Simulation summary

At the PBE0 level, a complex of a vacancy on the silicon sublattice and lithium at an interstitial site (V_Si–Li_i) in quartz (SiO2) [P3221] (remark: the host may rearrange around v_Si–Li_i(0); the host may rearrange around v_Si–Li_i(-1)) shows an acceptor ionization energy (0/-1) of 3.01 eV. According to DD-RSH-CAM, nitrogen incorporated on the sulfur sublattice (N_S) in VCu2RbS4 [Ama2] (site multiplicity 4, Wyckoff letter b, coordinates 0.25, 0.3, 0.51) has a trap level E_t − E_v (+1/0) of 0.72 eV, a donor ionization energy (+1/0) of 2.35 eV, an acceptor ionization energy (0/-1) of 1.35 eV and a trap depth E_c − E_t (0/-1) of 1.71 eV. According to HSE06 hybrid DFT, S vacancy in La3BeAlS7 [P63] (site 6c at 0.11 0.59 0.28) (remark: further charges may be stable) has a trap level E_t − E_v (+2/+1) of 2.32 eV, a trap depth E_c − E_t (+2/+1) of 0.68 eV, a trap level E_t − E_v (+1/0) of 2.70 eV and a donor ionization energy (+1/0) of 0.30 eV. At the HSE06 hybrid DFT level, tin incorporated on the gallium sublattice (Sn_Ga) in GaKH4 [Pnma] shows a trap level E_t − E_v (+1/-1) of 4.10 eV and a trap depth E_c − E_t (+1/-1) of 2.14 eV. According to r²SCAN with HSE06 band edges, magnesium incorporated on the copper sublattice (Mg_Cu) in Al2Cu2TeS3 [C2] (remark: further charges may be stable) has a trap level E_t − E_v (+1/-1) of 2.25 eV and a trap depth E_c − E_t (+1/-1) of 0.13 eV. According to DD-RSH-CAM, interstitial H in CaCuN [P42/mmc] has a trap level E_t − E_v (+1/-1) of 1.52 eV and a trap depth E_c − E_t (+1/-1) of 0.37 eV. According to HSE06 hybrid DFT, interstitial Si in forsterite (Mg2SiO4) [Pnma] (remark: further charges may be stable) has a trap level E_t − E_v (+4/+2) of 3.04 eV, a trap depth E_c − E_t (+4/+2) of 3.66 eV, a trap level E_t − E_v (+2/+1) of 4.84 eV, a trap depth E_c − E_t (+2/+1) of 1.86 eV, a trap level E_t − E_v (+1/0) of 4.96 eV and a donor ionization energy (+1/0) of 1.73 eV. According to r²SCAN with HSE06 band edges, chlorine incorporated on the oxygen sublattice (Cl_O) in Bi2CaO4 [C2/m] (4i Wyckoff site with reduced coordinates (0.37, 0, 0.04)) (remark: further charges may be stable) has a trap level E_t − E_v (+1/0) of 2.62 eV. According to r²SCAN with HSE06 band edges, a vacancy on the lutetium sublattice (v_Lu) in scheelite-type VLuO4 (remark: further charges may be stable) has a trap level E_t − E_v (-1/-3) of 1.42 eV and a trap depth E_c − E_t (-1/-3) of 2.76 eV. According to HSE06 hybrid DFT, a vacancy on the fluorine sublattice (V_F) in CuSrSF [P4/nmm] has a trap level E_t − E_v (+1/0) of 2.03 eV and a donor ionization energy (+1/0) of 0.84 eV. At the HSE06 hybrid DFT level, Mg vacancy in Cu2MgO4 [I41/a] (remark: further charges may be stable) shows a trap level E_t − E_v (+2/0) of 0.83 eV, a trap depth E_c − E_t (+2/0) of 1.29 eV, an acceptor ionization energy (0/-1) of 1.04 eV, a trap depth E_c − E_t (0/-1) of 1.08 eV, a trap level E_t − E_v (-1/-2) of 1.20 eV and a trap depth E_c − E_t (-1/-2) of 0.92 eV. According to r²SCAN with HSE06 band edges, niobium incorporated on the zirconium sublattice (Nb_Zr) in Zr3Sr2O8 [C2/m] (Wyckoff site 4h, x = 0, y = 0.26, z = 0.5) (remark: further charges may be stable) has a trap level E_t − E_v (+1/0) of 4.17 eV and an acceptor ionization energy (0/-1) of 4.75 eV. According to r²SCAN+rVV10 with HSE06 band edges, a vacancy on the nitrogen sublattice (V_N) in CuC3NH4I [P-1] has an acceptor ionization energy (0/-1) of 1.27 eV and a trap depth E_c − E_t (0/-1) of 0.75 eV. According to HSE06 hybrid DFT, fluorine incorporated on the selenium sublattice (F_Se) in Mg3TeSe2 [Cc] (4a (0.39, 0.25, 0.63)) has a trap level E_t − E_v (+1/0) of 2.59 eV, a donor ionization energy (+1/0) of 0.66 eV, an acceptor ionization energy (0/-1) of 2.63 eV and a trap depth E_c − E_t (0/-1) of 0.62 eV. At the r2SCAN meta-GGA level, a complex of aluminum incorporated on the zinc sublattice and hydrogen at an interstitial site (Al_Zn–H_i) in ZnGaInO4 [P2/m] (ordered alloy) (remark: at or just beyond a band edge in HSE06) shows a trap level E_t − E_v (+2/0) of 2.10 eV. According to DD-RSH-CAM, O vacancy in BaHfSi3O9 [P-6c2] (site 6k at 0.42 0.28 0.25) has a trap level E_t − E_v (+2/0) of 4.50 eV, a trap depth E_c − E_t (+2/0) of 4.33 eV, an acceptor ionization energy (0/-1) of 7.91 eV, a trap depth E_c − E_t (0/-1) of 0.92 eV, a trap level E_t − E_v (-1/-2) of 8.61 eV and a trap depth E_c − E_t (-1/-2) of 0.22 eV. At the HSE06 hybrid DFT level, a vacancy on the oxygen sublattice (V_O) in TeO2 [C2/c] shows a trap level E_t − E_v (+2/0) of 1.62 eV, a trap depth E_c − E_t (+2/0) of 2.15 eV, a trap level E_t − E_v (0/-2) of 3.20 eV and a trap depth E_c − E_t (0/-2) of 0.57 eV. At the HSE06 hybrid DFT level, a complex of fluorine incorporated on the oxygen sublattice and fluorine incorporated on the oxygen sublattice (F_O–F_O) in bixbyite Sc2O3 shows a trap level E_t − E_v (+2/0) of 5.01 eV, a trap depth E_c − E_t (+2/0) of 0.69 eV, an acceptor ionization energy (0/-1) of 5.39 eV, a trap depth E_c − E_t (0/-1) of 0.30 eV, a trap level E_t − E_v (-1/-2) of 5.64 eV and a trap depth E_c − E_t (-1/-2) of 0.05 eV. According to DD-RSH-CAM, interstitial Na in ZrO2 [P42/nmc] (remark: further charges may be stable) has a trap level E_t − E_v (+1/0) of 6.07 eV and a donor ionization energy (+1/0) of 0.59 eV. According to r²SCAN with HSE06 band edges, antimony incorporated on the germanium sublattice (Sb_Ge) in Al6Ge5 [R-3c] (Wyckoff position 12c at (0, 0, 0.14)) has a trap level E_t − E_v (+1/0) of 0.82 eV and a donor ionization energy (+1/0) of 0.00 eV. At the r²SCAN with HSE06 band edges level, iron incorporated on the tin sublattice (Fe_Sn) in γ-Sn3N4 (16d site (0.5, 0.5, 0.5)) (remark: further charges may be stable) shows a trap level E_t − E_v (+1/0) of 0.86 eV and a donor ionization energy (+1/0) of 0.78 eV. At the HSE06 hybrid DFT level, selenium incorporated on the phosphorus sublattice (Se_P) in β-ZnP2 [P21/c] (4e site (0.38, 0.57, 0.72)) shows a trap level E_t − E_v (+1/0) of 0.73 eV, a donor ionization energy (+1/0) of 0.71 eV, an acceptor ionization energy (0/-1) of 1.06 eV and a trap depth E_c − E_t (0/-1) of 0.37 eV. According to r²SCAN with HSE06 band edges, a vacancy on the oxygen sublattice (v_O) in V2O5 [Cc] (4a (0.52, 0.16, 0.02)) (remark: further charges may be stable) has a trap level E_t − E_v (+2/+1) of 2.18 eV and a trap depth E_c − E_t (+2/+1) of 0.80 eV. At the DD-RSH-CAM level, interstitial Lu in Lu3ScO6 [R-3] shows an acceptor ionization energy (0/-1) of 6.85 eV and a trap depth E_c − E_t (0/-1) of 0.47 eV.